| Formula | Space group | Theory | Result |
|---|---|---|---|
| SmCoAl | No. 62 | GGA-PBE | volume of the conventional unit cell 223.0 Å³; number of atoms in the cell 12; volume per atom 18.58 Å³ |
| RhSnSbO6 | No. 102 | r²SCAN | unit-cell volume (18 atoms) 206.5 Å³ |
| Na2CeYSe4 | C2/m | GGA-PBEsol | conventional cell volume 413.1 Å³; number of atoms in the cell 16 |
| BiSb4S8 | F-43m | r²SCAN+rVV10 | unit cell volume (Z = 4) 1456 Å³ |
| K4SeTe | R-3m | r²SCAN+D3(BJ) | volume of the conventional unit cell (hexagonal axes) 721.7 Å³; number of formula units Z 3 |
| α-NiS | No. 194 | LDA | unit cell volume (Z = 2) 49.82 Å³ |
| AgSn | No. 38 | HSE | cell volume V 279.3 Å³; number of atoms in the cell 12 |
| Cs2SeS2 | Cmc21 | HSE | unit cell volume 734.1 Å³; number of atoms in the cell 20 |
| orthorhombic BiFeO3 | - | r²SCAN+U | cell volume V (Z = 4) 240.4 Å³ |
| Sn3TiS4Se4 | No. 164 | rev-vdW-DF2 | unit cell volume 284.3 Å³; number of formula units Z 1 |
| U2PtAl3 | P63/mmc | r²SCAN | unit cell volume (12 atoms) 223.7 Å³ |
| HfZr2Se2 | No. 139 | r²SCAN+rVV10 | unit-cell volume 214.8 Å³; number of formula units Z 2; volume per atom 21.48 Å³ |
| ordered Cd0.5Zn0.5S | No. 156 | Stillinger-Weber (force field) | volume of the unit cell (8 atoms) 177.2 Å³ |
| CuMg2I5 | No. 63 | r²SCAN+rVV10 | conventional cell volume 1071 Å³; number of atoms in the cell 32 |
| Ce2TiWN6 | No. 14 | r²SCAN | cell volume 240.4 Å³; number of atoms in the cell 20; volume per atom 12.02 Å³ |
| ordered Cd0.5Mg0.5S0.75Te0.25 | No. 156 | PBE+D3(BJ) | unit cell volume 206.5 Å³; number of atoms in the cell 8; volume per atom 25.82 Å³ |